| Formula | Space group | Case | Method | Remark | Result |
|---|---|---|---|---|---|
| LiYAsH | P4/nmm | - | DFT-r2SCAN | - | E above hull 35 meV/atom; cohesive energy of the solid 3.83 eV per atom; mass density 4.60 g/cm3 |
| Ti2GeO6 | Ibam | - | DFT-HSE06 | - | net magnetic moment μ 0.00 μ_B/atom |
| TaB (010)/Mg (0001) interface | - | - | r2SCAN+rVV10 | - | ideal work of separation 3.11 J m-2; shortest interfacial contact distance 2.77 Å; contact potential difference Φ(film) − Φ(substrate) 0.521 eV |
| interface between Cr3Si and InGaP2 (110) | - | - | r2SCAN with HSE06 band edges | this method failed a lab check: a barrier's change between two contacts on one III–V crystal; this method failed a lab check: a barrier's change between two nitrides or other such compounds on Si or Ge | n-type Schottky barrier 0.649 eV; p-type Schottky barrier 1.08 eV |
| Tl3Se2F | C2/c | - | r2SCAN+rVV10 | - | avg. Bader vol. (Tl) 26.0 Å3; avg. Bader vol. (Se) 30.9 Å3; avg. Bader vol. (F) 13.5 Å3 |
| Cs2Ag2BaCl6 | C2/m | - | r2SCAN+rVV10 | - | volume per atom 33.8 Å^3/atom |
| MnCmGe2O7 | Cmme | - | r2SCAN+U | - | E above hull 3 meV/atom; mass density 7.17 g/cm3; total moment μ_tot 0.00 μB per formula unit; formation energy with SOC -2.367 eV per atom |
| MnSeTe | - | sheet, two layers, parallel, Se over Mn | DFT-HSE06 | - | average DOS within approximately ±0.2 eV of the Fermi level 0.313 states/eV per atom; near-E_F spin polarization 74.54 %; maximum local spin moment 3.890 Bohr magnetons |
| intermetallic CuAuZn2 | P4/mmm | - | DFT-r2SCAN | - | total DOS at the Fermi energy calculated with SOC 0.25 per eV per atom |
| zinc manganese fluoride ZnMn3F8 | C222 | - | r2SCAN+U | - | saturation magnetic polarisation J_s 0.33 T |
| CdGa4P4S | R3m | C on P's site, site 3a at 0 0 0.25 | r2SCAN with HSE06 band edges | - | charge-state transition level (-1/0) referenced to the VBM 0.06 eV; charge-state transition level (-1/0) under the CBM 2.30 eV |
| intermetallic Ag3In2Sn2 | C2/m | - | DFT-r2SCAN | - | number of electrons in occupied 5s states per Sn atom 1.6; barycentre of the filled part of the Sn 5s band referenced to the Fermi energy -7.07 eV; number of electrons in occupied 5p states per Sn atom 2.7; barycentre of the filled part of the Sn 5p band referenced to the Fermi energy -3.13 eV |